First-principles data

copper cobalt tin sulphide [I-42m, #121] / DFT (LDA) (remark: other calculations of this phase find no net moment) / net magnetic moment per formula unit 1.56 μB
AuUP2 [I4/mmm, #139] / DFT-PBEsol (remark: doubtful) / net magnetic moment per formula unit 0.19 μB
Nb2VAl [P42/mmc] / DFT-r2SCAN / magnetic moment per formula unit 0.00 μB
Ni8Si8HTe8 [R3m, #160] / DFT-r2SCAN / magnetic moment per formula unit 0.00 μB
alpha-cristobalite GeO2 [P41212] / DFT-r2SCAN / magnetic moment 0.00 μB per formula unit
TiZr2Al [R-3m] / revPBE / total magnetic moment 0.00 μB per formula unit
Tl3Sc9C2 [P-3m1, #164] / r2SCAN+rVV10 / magnetic moment 0.00 μB per formula unit
Ca3CdO4 [C2/m] / DFT-r2SCAN / magnetic moment 0.00 μB/formula unit
FeW4 [I4/m, #87] / DFT-r2SCAN (remark: another spin order may be lower) / magnetic moment 2.41 μB/formula unit
copper chromium diselenide [R3m, #160] / DFT-HSE06 (remark: other calculations of this phase find no net moment) / magnetic moment 3.0 μB/formula unit
In2SeS [C2] / r2SCAN+rVV10 / total spin moment per formula unit 0.00 μB
double perovskite NaCs2SbCl6 [Fm-3m, #225] / DFT-HSE06 / net moment 0.00 μB/formula unit
NbAuSe4 [P63/mmc, #194] / r2SCAN+rVV10 / magnetic moment per formula unit 0.00 μB
NiMnSbI [P3m1, #156] / DFT (LDA) (remark: another spin order may be lower) / magnetic moment 3.29 μB per formula unit
layered perovskite SRO214 [I4/mmm, #139] / DFT-HSE06 (remark: in its own antiferromagnetic order) / total magnetic moment 0.00 μB per formula unit
AlCa3Sb3 [Pnma, #62] / r2SCAN+rVV10 / net magnetic moment per formula unit 0.00 μB
RuSr3NaO6 [R-3c, #167] / DFT-r2SCAN / magnetic moment 0.00 μB/formula unit
Nb3C2O2 [P-3m1] / DFT-r2SCAN (remark: the magnetic order is undecided) / net magnetic moment per formula unit 0.65 μB
Cr2As [P4/nmm, #129] / PBEsol+SOC (remark: doubtful; other calculations of this phase find no net moment) / net moment 0.63 μB/formula unit
chromium(III) tantalate [I41md, #109] / r2SCAN+U / total magnetic moment per formula unit 0.00 μB
alpha-LiSiON / r2SCAN+rVV10 / total spin moment 0.00 μB/formula unit
AlInBi2Se6 [Cm, #8] / optB86b-vdW / magnetic moment per formula unit 0.00 μB
HfWO4 [P-1] / DFT-r2SCAN / net magnetic moment per formula unit 0.00 μB
Ni4Nb5As4 [I4/m, #87] / DFT-PBE / magnetic moment 0.00 μB per formula unit
InBaNaP2 [Cmc21, #36] / DFT-PBE / total spin moment 0.00 μB per formula unit
CsNiAsO4 [R-3] / r2SCAN+U / total magnetic moment 0.00 μB per formula unit
L12 MnPt3 [Pm-3m] / optB88-vdW / total spin moment per formula unit 4.26 μB
double perovskite MoZnBa2O6 / r2SCAN+U / net moment 0.00 μB per formula unit
BiKO2 [C2/c, #15] / DFT-HSE06 / total magnetic moment 0.00 μB/formula unit
CaGeTe2 [P4/mmm] / DFT-HSE06 / net magnetic moment 0.00 μB per formula unit
W2Nb2Ta [Cmcm, #63] / r2SCAN+rVV10 / magnetic moment 0.00 μB per formula unit
vanadium(IV) oxyfluoride [P4mm, #99] / r2SCAN+rVV10 / total magnetic moment per formula unit 0.00 μB